In₆IrO₁₂ [R-3, rhombohedral] was studied in DFT-r2SCAN, where its unit cell volume (hexagonal axes) equals 698.2 Å³ and its number of atoms in the cell equals 57. Within DFT-HSE06, Sc₂TiN₃ [Cmmm, orthorhombic] is found to have a unit cell volume (Z = 4) of 252.8 Å³. Lu₂In₃Zn₃ [Pmm2, orthorhombic] was studied in DFT-PBE, where its unit cell volume (8 atoms) equals 168.8 Å³ and its volume per atom equals 21.09 Å³. Si [C2/m] was studied in PET-OMAD-S (machine-learned potential), where its unit cell volume equals 333.1 Å³ and its number of atoms in the cell equals 16.